Simulation summary

TiTl2RbBr6 (P-1) was studied in r2SCAN+U+rVV10, where its volume of the unit cell (Z = 1) equals 347.2 Å³ and its volume per atom equals 34.72 Å³. c-titanium(IV) sulfide was studied in LDA, where its volume of the unit cell (48 atoms) equals 856.5 Å³. Nb3P (I-4) was studied in r²SCAN, where its volume of the unit cell equals 527.4 Å³ and its number of formula units Z equals 8. rock-salt lanthanum monoselenide (Fm-3m) was studied in HSE, where its volume of the unit cell equals 223.0 Å³ and its number of formula units Z equals 4. Within LDA, GeC5 (P3m1) is found to have a volume of the unit cell (Z = 1) of 44.38 Å³. copper gallium disulfide (P3m1) was studied in GGA-PBEsol, where its volume of the unit cell equals 73.85 Å³, its number of formula units Z equals 1 and its volume per atom equals 18.46 Å³. Al4Cu (R-3m) was studied in GGA-PBEsol, where its volume of the unit cell (hexagonal axes) equals 225.4 Å³ and its number of formula units Z equals 3. SnZnSr (P6_3/mmc) was studied in GGA-PBEsol, where its volume of the unit cell (Z = 2) equals 162.7 Å³. silver(I) nitrate (R3m) was studied in r²SCAN, where its volume of the unit cell (hexagonal axes) equals 182.1 Å³ and its number of formula units Z equals 3. Within HISS, Hg2MgSTe2 (P1) is found to have a volume of the unit cell of 184.3 Å³, a number of formula units Z of 1 and a volume per atom of 30.71 Å³. Within GGA-PBEsol, ZnHg2MgSe4 (P-42m) is found to have a volume of the unit cell of 211.2 Å³, a number of formula units Z of 1 and a volume per atom of 26.40 Å³. Within r²SCAN, NiMg3Y3Si2 (P-62m) is found to have a volume of the unit cell (9 atoms) of 188.9 Å³. C15H16N2O3 (P-1) was studied in r2SCAN+rVV10, where its volume of the unit cell (72 atoms) equals 652.3 Å³ and its volume per atom equals 9.060 Å³. Within LDA, YLa3O6 (Pm) is found to have a volume of the unit cell of 149.1 Å³ and a number of formula units Z of 1. GaIn2PAs2 (Imm2) was studied in r²SCAN, where its volume of the unit cell equals 306.2 Å³ and its number of atoms in the cell equals 12. Hg3Tl2Te4 (C2/c) was studied in rVV10, where its volume of the unit cell equals 1226 Å³ and its number of formula units Z equals 4. Within r2SCAN+U+rVV10, lead manganite (P2/c) is found to have a volume of the unit cell (20 atoms) of 293.4 Å³. NiRh2MgC (P4/mmm) was studied in MACE-MPA-0 (machine-learned potential), where its volume of the unit cell (Z = 1) equals 62.23 Å³ and its volume per atom equals 12.45 Å³. Sr4CN4 (Pnma) was studied in r²SCAN, where its volume of the unit cell equals 675.0 Å³, its number of atoms in the cell equals 36 and its volume per atom equals 18.75 Å³. NbLi (Pm-3m) was studied in PET-OMat-S (machine-learned potential), where its volume of the unit cell (Z = 1) equals 30.67 Å³. Pb2CaF6 (I4/mmm) was studied in r²SCAN, where its volume of the unit cell equals 287.8 Å³, its number of atoms in the cell equals 18 and its volume per atom equals 15.99 Å³. Al8Ag7Ni (Pm-3m) was studied in r2SCAN+rVV10, where its volume of the unit cell equals 247.3 Å³, its number of formula units Z equals 1 and its volume per atom equals 15.45 Å³. Pt2Mg4La (P4_2/mnm) was studied in GGA-PBE, where its volume of the unit cell equals 299.7 Å³ and its number of formula units Z equals 2. Within GGA-PBEsol, half-Heusler BiCuMg is found to have a volume of the unit cell of 254.2 Å³ and a number of atoms in the cell of 12. Within r2SCAN+rVV10, Sn3As3P (I213) is found to have a volume of the unit cell of 1502 Å³, a number of formula units Z of 8 and a volume per atom of 26.83 Å³. Within PET-OMat-S (machine-learned potential), Cr2GdKO6 (P4/mmm) is found to have a volume of the unit cell of 114.0 Å³, a number of formula units Z of 1 and a volume per atom of 11.40 Å³. GaAgGeSe4 (I-4) was studied in LDA, where its volume of the unit cell equals 328.4 Å³ and its number of formula units Z equals 2. tetrataenite (FeNi) was studied in LDA, where its volume of the unit cell equals 20.62 Å³ and its number of formula units Z equals 1. Sr2P (Fd-3m) was studied in GGA-PBEsol, where its volume of the unit cell (Z = 16) equals 1931 Å³ and its volume per atom equals 40.23 Å³. CdCu2SiS2Te2 (C2) was studied in GGA-PBEsol, where its volume of the unit cell (16 atoms) equals 361.6 Å³ and its volume per atom equals 22.60 Å³. Within MACE-MPA-0 (machine-learned potential), Si3GeO8 (Cmmm) is found to have a volume of the unit cell (24 atoms) of 203.7 Å³ and a volume per atom of 8.487 Å³. Within HSE, BAl3N2P2 (P3m1) is found to have a volume of the unit cell (Z = 1) of 112.8 Å³.